First-principles data

monoclinic Ca5MgSe6 (C2/m, #12) | r²SCAN+rVV10 | effective mass of holes in the [101] direction: 0.79 m_e | effective mass of holes in the b direction: 0.82 m_e | effective mass of holes in the [10−1] direction: 0.84 m_e
monoclinic C14H6CaCuN2O8 (P2_1/c, #14) | r²SCAN+rVV10 | effective mass of holes in the b direction: 9.3 m_e | hole band mass in a direction inclined at 13° to [100]: 32 m_e
monoclinic Tl2WF6 (P2_1/c, #14) | r²SCAN+U | hole band mass in a direction inclined at 11° to [100]: 5.4 m_e | effective mass of holes in the b direction: 13 m_e | hole effective mass at 11° from the normal to the ab plane: 30 m_e
CsNaV2Cl8 (R-3) | r²SCAN+U+rVV10 | ab-plane hole mass: 17 m_e | m_h* along c: 11 m_e
monoclinic K3NaAg2P2 (Pm, #6) | r²SCAN+rVV10 | hole band mass in a direction inclined at 5° to [001]: 1.7 m_e | effective mass of holes in the b direction: 1.8 m_e | valence-band hole effective mass at an angle of 5° to the reciprocal axis a*: 3.8 m_e
KYTiO4 (Pbcm) | DFT (r2SCAN) | m_h* along c: 1.3 m_e | effective mass of holes in the b direction: 4.2 m_e
Rb2BeMnS4 (Fddd) | r²SCAN+rVV10 | hole effective mass along the a axis: 1.7 m_e | effective mass of holes in the b direction: 17 m_e | m_h* along c: 31 m_e
trigonal Bi3OBr7 (P3m1, #156) | r²SCAN+rVV10 | ab-plane hole mass: 1.2 m_e | m_h* along c: 1.1 m_e
monoclinic C4H6CaN6O8P2 (P2_1/c, #14) | r²SCAN+rVV10 | effective mass of holes in the b direction: 16 m_e | valence-band hole effective mass at an angle of 6° to the reciprocal axis a*: 29 m_e | hole band mass in a direction inclined at 6° to [001]: 34 m_e
monoclinic Cs2NaAsS4 (C2/m, #12) | r²SCAN+rVV10 | effective mass of holes in the b direction: 0.69 m_e | hole effective mass at 13° from [10−1]: 9.5 m_e | hole effective mass at 8° from [101]: 19 m_e
tetragonal SmAgS2 (P4_32_12, #96) | DFT (r2SCAN) | ab-plane hole mass: 1.4 m_e | m_h* along c: 1.9 m_e
CuSO4·H2O (P-1) | DFT (r2SCAN) | hole effective mass at 14° from [101]: 12 m_e | hole effective mass at 23° from the normal to the ac plane: 35 m_e | hole effective mass at 23° from [1−1−1]: 43 m_e
monoclinic C18H10Cl2N2 (P2_1/c, #14) | r²SCAN+rVV10 | hole effective mass perpendicular to the ab plane: 5.8 m_e | effective mass of holes in the b direction: 7.0 m_e | hole effective mass along the a axis: 11 m_e
C8H7BrO2 (P21) | r²SCAN+rVV10 | hole effective mass along the a axis: 1.2 m_e | effective mass of holes in the b direction: 36 m_e
CsKGa2H8 (R-3) | DFT (r2SCAN) | ab-plane hole mass: 3.3 m_e | m_h* along c: 5.4 m_e
monoclinic Li2Ca3PuO6 (C2/m, #12) | DFT (r2SCAN) | hole effective mass at 7° from the normal to the ab plane: 15 m_e | effective mass of holes in the b direction: 19 m_e
monoclinic CmSbBr6 (C2, #5) | r²SCAN+rVV10 | valence-band hole effective mass at an angle of 18° to the reciprocal axis a*: 1.3 m_e | hole band mass in a direction inclined at 18° to [001]: 2.6 m_e | effective mass of holes in the b direction: 3.4 m_e
hexagonal Sm3WO6(BO3) (P6_3, #173) | DFT (r2SCAN) | ab-plane hole mass: 11 m_e | m_h* along c: 1.8 m_e
BiCu2VO6 (P-1) | DFT (r2SCAN) | hole band mass in a direction inclined at 7° to [100]: 2.6 m_e | hole effective mass at 8° from [01−1]: 3.0 m_e | hole effective mass at 19° from [111]: 24 m_e
monoclinic C17H16O3 (P2_1, #4) | r²SCAN+rVV10 | hole effective mass at 10° from the normal to the ab plane: 13 m_e | effective mass of holes in the b direction: 20 m_e
trigonal CaIr2O6 (P-31m, #162) | DFT (r2SCAN) | ab-plane hole mass: 3.9 m_e | m_h* along c: 13 m_e
rhombohedral KNa2LaBr6 (R3, #146) | r²SCAN+rVV10 | ab-plane hole mass: 17 m_e | m_h* along c: 17 m_e
Y3ScS6 (Pnnm) | DFT (r2SCAN) | effective mass of holes in the b direction: 0.34 m_e | m_h* along c: 1.2 m_e | hole effective mass along the a axis: 1.3 m_e
Li4AsF (Cmc21) | DFT (r2SCAN) | hole effective mass along the a axis: 0.22 m_e | m_h* along c: 1.7 m_e | effective mass of holes in the b direction: 2.4 m_e
tetragonal KNaTl2Cl8 (I-4, #82) | r²SCAN+rVV10 | ab-plane hole mass: 4.0 m_e
rhombohedral MgWF6 (R-3, #148) | r²SCAN+U | ab-plane hole mass: 24 m_e | m_h* along c: 13 m_e
Ta2Ru3Sn2 (R3m) | DFT (r2SCAN) | ab-plane hole mass: 0.92 m_e | m_h* along c: 0.44 m_e
monoclinic CeY2In3Te6 (C2/m, #12) | r²SCAN+rVV10 | hole effective mass perpendicular to the ab plane: 0.15 m_e | hole effective mass along the a axis: 0.22 m_e | effective mass of holes in the b direction: 0.22 m_e
HoTe2O5Cl (P-1) | r²SCAN+rVV10 | hole effective mass at 13° from [110]: 0.48 m_e | hole effective mass at 11° from [1−10]: 1.5 m_e | hole effective mass at 4° from the normal to the ab plane: 11 m_e
monoclinic Tb4Si3S12 (P2_1/c, #14) | DFT (r2SCAN) | effective mass of holes in the b direction: 1.7 m_e | hole effective mass along the a axis: 3.8 m_e | hole effective mass perpendicular to the ab plane: 24 m_e
low clinoenstatite magnesium metasilicate | DFT (r2SCAN) | m_h* along c: 3.5 m_e | effective mass of holes in the b direction: 9.0 m_e | m_h* (⊥ bc plane): 22 m_e
triclinic C14H6BiClN2O4 (P-1, #2) | r²SCAN+rVV10 | hole effective mass at 7° from the b axis: 1.9 m_e | hole effective mass at 16° from [101]: 4.9 m_e